Task: estimate the r2SCAN+rVV10 with HSE06 band edges result for Ir(001) on YAlO3(001) (orthorhombic perovskite structure).
Answer: n-type Schottky barrier height 4.04 eV

Task: estimate the r2SCAN with HSE06 band edges result for a TiSi contact to Si (001), with interfacial Ir (remark: this method failed its lab check).
Answer: n-type Schottky barrier height 0.64 eV and p-type Schottky barrier height 0.47 eV

Task: estimate the r2SCAN+rVV10 with HSE06 band edges result for P-6m2 WN(10-10) on I4/mmm PbF4(001) (remark: this method failed a lab check: a barrier's change between two metals on one substrate).
Answer: n-type Schottky barrier height -0.04 eV and p-type Schottky barrier height 3.80 eV

Task: estimate the r2SCAN with HSE06 band edges result for a Ta$_{5}$Si$_{3}$ contact to SiGe (001).
Answer: n-type Schottky barrier height 0.678 eV and p-type Schottky barrier height 0.356 eV

Task: estimate the r2SCAN with HSE06 band edges result for a TiRh$_{3}$ contact to c-BN (001) (remark: this method failed its lab check).
Answer: n-type Schottky barrier height 3.80 eV and p-type Schottky barrier height 1.98 eV

Task: estimate the r2SCAN+rVV10 with HSE06 band edges result for the P2$_{1}$/m MoTe$_{2}$ (001)/P$\bar{3}$m1 HfS$_{2}$ (0001) contact (remark: this method failed a lab check: a barrier's change between two metals on one substrate).
Answer: n-type Schottky barrier height 0.27 eV and p-type Schottky barrier height 1.58 eV

Task: estimate the r2SCAN with HSE06 band edges result for a Ti$_{3}$Pd$_{5}$ contact to Si (001) (remark: this method failed its lab check).
Answer: n-type Schottky barrier height 0.45 eV and p-type Schottky barrier height 0.67 eV

Q: What does r2SCAN with HSE06 band edges give for RuSb on Ge(110) (remark: this method failed its lab check)?
A: The n-type Schottky barrier height is 0.55 eV and the p-type Schottky barrier height is 0.10 eV.

Q: What does r2SCAN+rVV10 with HSE06 band edges give for BaO (001) with a RuAl (110) overlayer?
A: The n-type Schottky barrier height is 1.36 eV.

Task: estimate the r2SCAN with HSE06 band edges result for a ZrSi contact to GaAs (110) (remark: this method failed a lab check: a barrier's change between two contacts on one III–V crystal; this method failed a lab check: a barrier's change between two nitrides or other such compounds on Si or Ge).
Answer: n-type Schottky barrier height 0.75 eV and p-type Schottky barrier height 0.48 eV

Task: estimate the r2SCAN+rVV10 with HSE06 band edges result for the Pm$\bar{3}$m LuPd (111)/C2/m As$_{2}$Te$_{3}$ (100) contact (remark: this method failed a lab check: a barrier's change between two metals on one substrate).
Answer: n-type Schottky barrier height 0.05 eV and p-type Schottky barrier height 0.61 eV

Task: estimate the r2SCAN+rVV10 with HSE06 band edges result for the Fm$\bar{3}$m Au (110)/Fd$\bar{3}$m Ca$_{2}$Nb$_{2}$O$_{7}$ (110) contact (remark: this method failed a lab check: a barrier's change between two metals on one substrate).
Answer: n-type Schottky barrier height 1.21 eV and p-type Schottky barrier height 1.72 eV

Q: What does r2SCAN+rVV10 with HSE06 band edges give for the Fm$\bar{3}$m YSb (100)/R$\bar{3}$c TeO$_{3}$ (12$\bar{3}$2) contact (remark: this method failed a lab check: a barrier's change between two metals on one substrate)?
A: The n-type Schottky barrier height is -0.16 eV and the p-type Schottky barrier height is 3.30 eV.

Q: What does r2SCAN with HSE06 band edges give for an Y$_{3}$Ge$_{5}$ contact to AlGaN$_{2}$ (10$\bar{1}$0) (remark: this method failed its lab check)?
A: The n-type Schottky barrier height is 1.60 eV and the p-type Schottky barrier height is 2.58 eV.

Task: estimate the r2SCAN+rVV10 with HSE06 band edges result for Ti (0001)/monolayer Sb$_{2}$Te$_{3}$ (remark: the sheet didn't stay whole; this method failed a lab check: a barrier's change between two contacts, against spectra).
Answer: n-type Schottky barrier height -0.132 eV and p-type Schottky barrier height 0.866 eV

Q: What does r2SCAN+rVV10 with HSE06 band edges give for Mo (110)/monolayer WSi$_{2}$N$_{4}$ (remark: this method failed a lab check: a barrier's change between two contacts, against spectra)?
A: The n-type Schottky barrier height is 0.304 eV and the p-type Schottky barrier height is 2.39 eV.

Task: estimate the r2SCAN with HSE06 band edges result for a ZrIr$_{2}$ contact to ZnO (0001) (remark: this method failed its lab check).
Answer: n-type Schottky barrier height -1.12 eV and p-type Schottky barrier height 3.62 eV

Task: estimate the r2SCAN+rVV10 with HSE06 band edges result for YF$_{3}$ (010) with an Au (111) overlayer.
Answer: n-type Schottky barrier height 4.51 eV

Task: estimate the r2SCAN+rVV10 with HSE06 band edges result for corundum-structured Al$_{2}$O$_{3}$ (01$\bar{1}$2) with a Pt$_{3}$Sn (111) overlayer.
Answer: n-type Schottky barrier height 4.50 eV

Q: What does r2SCAN+rVV10 with HSE06 band edges give for the I4/mcm CuAl$_{2}$ (211)/R$\bar{3}$m RbNdO$_{2}$ (10$\bar{1}$4) contact (remark: this method failed a lab check: a barrier's change between two metals on one substrate; 4f levels left out)?
A: The n-type Schottky barrier height is 1.66 eV and the p-type Schottky barrier height is 3.13 eV.

Task: estimate the r2SCAN+rVV10 with HSE06 band edges result for P63/mmc Zr(10-11) on F-43m TiCoSb(110) (remark: this method failed a lab check: a barrier's change between two metals on one substrate).
Answer: n-type Schottky barrier height 0.554 eV and p-type Schottky barrier height 0.846 eV

Q: What does r2SCAN with HSE06 band edges give for a Pt$_{2}$Ga$_{3}$ contact to AlN (10$\bar{1}$0) (remark: this method failed its lab check)?
A: The n-type Schottky barrier height is 2.94 eV and the p-type Schottky barrier height is 2.67 eV.

Task: estimate the r2SCAN+rVV10 with HSE06 band edges result for the Immm V$_{3}$B$_{4}$ (001)/Fm$\bar{3}$m CoO (100) contact (remark: this method failed a lab check: a barrier's change between two metals on one substrate).
Answer: n-type Schottky barrier height 1.97 eV and p-type Schottky barrier height 1.64 eV

Q: What does r2SCAN with HSE06 band edges give for a Nb contact to GaP (110) (remark: this method failed a lab check: a barrier's change between two contacts on one III–V crystal; this method failed a lab check: a barrier's change between two nitrides or other such compounds on Si or Ge)?
A: The n-type Schottky barrier height is 1.27 eV and the p-type Schottky barrier height is 0.965 eV.